Computed values

C3H3BrN2O3 [P21/m, No. 11], 6 GPa
functional: HSE06+D3
longest Br–neighbour distance in the first coordination sphere: 1.819 angstrom
volume change: -22.56 %

Ba2CaIn2O6 [I4/mmm, No. 139], CB electrons
functional: HSE06 + spin-orbit coupling
thermopower at 600 K for a doping level of 1e+18 cm⁻³: -462 uV/K
thermopower at 600 K for a doping level of 1e+19 cm⁻³: -269 uV/K
thermopower at 600 K for a doping level of 1e+20 cm⁻³: -108 uV/K

TiVRuSn [F-43m, No. 216], (1 1 0) slab, thickness t = 6.7 Å
functional: HSE12s
magnetization M: 0.75 Bohr magnetons per atom

Ga2TcCl6 [Fm-3m]
functional: time-dependent r²SCAN
TDDFT principal electron energy-loss peak position: 22.2 eV

Ba3Bi2TeO9 [P-3c1, No. 165]
functional: r2SCAN meta-GGA
frequency of the highest polar LO mode: 667 cm^-1

TiPtSSe3 [Pm]
functional: optB88-vdW
wavenumber of the lowest-lying optical phonon at the Brillouin zone centre (negative if imaginary): 87.81 cm^-1

CdZnTeSe [R3m, No. 160], (11-20) slab, outermost layer CdZnTeSe, subsurface CdZnTeSe, from the bulk band edges
functional: HSE06 hybrid DFT
surface electron affinity (EA): 4.19 eV

Cs3Ce2SnS6 [C2/m, No. 12]
functional: HSE06 hybrid DFT
max. abs. magnetic moment per Ce atom (within atomic spheres): 0.99 μB
max. abs. magnetic moment per Sn atom (within atomic spheres): 0.18 μB
max. abs. magnetic moment per S atom (within atomic spheres): 0.10 μB

SrMg6Ag6 [Immm, No. 71]
functional: r2SCAN meta-GGA
EFG Vzz (Sr): 1.16 ×10²¹ V/m²
Sr-site field-gradient asymmetry parameter: 0.95
Sr quadrupolar coupling constant CQ (absolute value): 8.58 MHz
maximum strontium nuclear quadrupole resonance (NQR) frequency: 1.32 MHz

CoIrAl9 [P21/c, No. 14], random solid solution
functional: r2SCAN meta-GGA
mixing enthalpy ΔH_mix: 4.8 meV atom⁻¹
symmetric Margules parameter W: 0.106 eV per shared site
density ρ: 4.84 g cm⁻³
departure of the cell volume from Vegard's law (positive if larger): 0.1 %

Ni2Cu3Zn3 [Pmmm, No. 47]
functional: r2SCAN meta-GGA
position of the reflectivity dip: 720 nm
reflectance R(λ_dip): 56 %

TiSi5C6 [P3m1]
functional: PET-OMat-S (machine-learned potential)
remark: without LO-TO splitting
highest optical phonon frequency at Γ: 887 cm^-1

a-Si0.9Ta0.1O1.025N0.683
functional: a learned potential
density ρ: 3.247 g cm⁻³
total atom concentration: 76.380 atoms/nm³
average coordination number of the cations: 4.097

InGaTe [P3m1, No. 156]
functional: r²SCAN+rVV10
imaginary part of the dielectric constant due to interband transitions at 3 eV: 12
imaginary part of the dielectric constant due to interband transitions at 5 eV: 3.4

Cs2AlTe2I [I-4m2]
functional: r2SCAN meta-GGA
cell volume per atom: 40.3 Å3/atom

NaLiSn2Br3Cl3 [R3, No. 146]
functional: r²SCAN+rVV10
cell volume per atom: 28.5 Å3/atom